First-principles data

We ran r2SCAN+rVV10 on VBSe3 in R-3 (at 300 K) and found that its frequency below which heat is carried in 100 nm grains (50%) is 64 cm-1 and its frequency below which heat is carried in 100 nm grains (90%) is 152 cm-1. We ran r2SCAN+rVV10 on ZrRuI6 in P31m (at 600 K) and found that its frequency below which heat is carried in 100 nm grains (50%) is 35 cm-1 and its frequency below which heat is carried in 100 nm grains (90%) is 77 cm-1. When ZnInON in Pmc2₁, orthorhombic (at 300 K) is calculated with DFT-r2SCAN, the frequency below which heat is carried in 100 nm grains (50%) is 90 cm-1 and the frequency below which heat is carried in 100 nm grains (90%) is 176 cm-1. We ran DFT-r2SCAN on Bi₃InMo₂O₁₂ in C2/c, monoclinic (at 600 K) and found that its frequency below which heat is carried in 100 nm grains (50%) is 43 cm-1 and its frequency below which heat is carried in 100 nm grains (90%) is 488 cm-1. When sulvanite Cu₃NbTe₄ (at 300 K) is calculated with r2SCAN+rVV10, the frequency below which heat is carried in 100 nm grains (50%) is 42 cm-1 and the frequency below which heat is carried in 100 nm grains (90%) is 87 cm-1. We ran r2SCAN+U on Ba₄Mn₃ZrO₁₂ in R3̄m, rhombohedral (at 600 K) and found that its frequency below which heat is carried in 100 nm grains (50%) is 76 cm-1 and its frequency below which heat is carried in 100 nm grains (90%) is 316 cm-1. We ran r2SCAN+rVV10 on NbSe₂Cl₂ in P1̄, triclinic (at 300 K) and found that its frequency below which heat is carried in 100 nm grains (50%) is 48 cm-1 and its frequency below which heat is carried in 100 nm grains (90%) is 88 cm-1. When calcium selenite (CaSeO₃) in P2₁/c, monoclinic (at 300 K) is calculated with DFT-r2SCAN, the frequency below which heat is carried in 100 nm grains (50%) is 68 cm-1 and the frequency below which heat is carried in 100 nm grains (90%) is 201 cm-1. When spinel zinc cobaltite (at 600 K) is calculated with r2SCAN+U, the frequency below which heat is carried in 100 nm grains (50%) is 129 cm-1 and the frequency below which heat is carried in 100 nm grains (90%) is 338 cm-1. When ScHBrCl in P6₃mc, hexagonal (at 300 K) is calculated with r2SCAN+rVV10, the frequency below which heat is carried in 100 nm grains (50%) is 86 cm-1 and the frequency below which heat is carried in 100 nm grains (90%) is 164 cm-1. We ran DFT-r2SCAN on Sr₃IrO₆ in R3̄, rhombohedral (at 600 K) and found that its frequency below which heat is carried in 100 nm grains (50%) is 51 cm-1 and its frequency below which heat is carried in 100 nm grains (90%) is 139 cm-1. We ran DFT-r2SCAN on BaAlSiH in P3m1, trigonal (at 300 K) and found that its frequency below which heat is carried in 100 nm grains (50%) is 83 cm-1 and its frequency below which heat is carried in 100 nm grains (90%) is 282 cm-1. When MgZn2S3 in Cmc21 (at 600 K) is calculated with DFT-r2SCAN, the frequency below which heat is carried in 100 nm grains (50%) is 59 cm-1 and the frequency below which heat is carried in 100 nm grains (90%) is 139 cm-1. We ran r2SCAN+U on GaZrMoO6 in P42nm (at 300 K) and found that its frequency below which heat is carried in 100 nm grains (50%) is 107 cm-1 and its frequency below which heat is carried in 100 nm grains (90%) is 245 cm-1. When KPrO₂ in R3̄m, rhombohedral (at 600 K) is calculated with DFT-r2SCAN, the frequency below which heat is carried in 100 nm grains (50%) is 89 cm-1 and the frequency below which heat is carried in 100 nm grains (90%) is 244 cm-1. When barium aluminum tantalate (Ba₂AlTaO₆) in R3̄m, rhombohedral (at 300 K) is calculated with DFT-r2SCAN, the frequency below which heat is carried in 100 nm grains (50%) is 69 cm-1 and the frequency below which heat is carried in 100 nm grains (90%) is 298 cm-1. We ran DFT-r2SCAN on indium phosphate (InPO₄) in Pnma, orthorhombic (at 300 K) and found that its frequency below which heat is carried in 100 nm grains (50%) is 80 cm-1 and its frequency below which heat is carried in 100 nm grains (90%) is 225 cm-1. When elpasolite dipotassium sodium hexafluoroaluminate (at 300 K) is calculated with DFT-r2SCAN, the frequency below which heat is carried in 100 nm grains (50%) is 68 cm-1 and the frequency below which heat is carried in 100 nm grains (90%) is 263 cm-1. We ran r2SCAN+U on Mg₂VO₃ in Immm, orthorhombic (at 300 K) and found that its frequency below which heat is carried in 100 nm grains (50%) is 202 cm-1 and its frequency below which heat is carried in 100 nm grains (90%) is 366 cm-1. When magnesite (magnesium carbonate) (at 600 K) is calculated with DFT-r2SCAN, the frequency below which heat is carried in 100 nm grains (50%) is 168 cm-1 and the frequency below which heat is carried in 100 nm grains (90%) is 292 cm-1. We ran DFT-r2SCAN on Pr2O2Te in I4/mmm (at 600 K) and found that its frequency below which heat is carried in 100 nm grains (50%) is 84 cm-1 and its frequency below which heat is carried in 100 nm grains (90%) is 397 cm-1. When Ba3LaInS6 in R-3c (at 600 K) is calculated with r2SCAN+rVV10, the frequency below which heat is carried in 100 nm grains (50%) is 45 cm-1 and the frequency below which heat is carried in 100 nm grains (90%) is 138 cm-1. When BaRuIrO₆ in P312, trigonal (at 600 K) is calculated with DFT-r2SCAN, the frequency below which heat is carried in 100 nm grains (50%) is 67 cm-1 and the frequency below which heat is carried in 100 nm grains (90%) is 273 cm-1. When indium tellurate (In₂TeO₆) in Pnnm, orthorhombic (at 300 K) is calculated with DFT-r2SCAN, the frequency below which heat is carried in 100 nm grains (50%) is 78 cm-1 and the frequency below which heat is carried in 100 nm grains (90%) is 164 cm-1. We ran r2SCAN+rVV10 on Sr₅Al₂As₆ in Pbam, orthorhombic (at 300 K) and found that its frequency below which heat is carried in 100 nm grains (50%) is 58 cm-1 and its frequency below which heat is carried in 100 nm grains (90%) is 129 cm-1.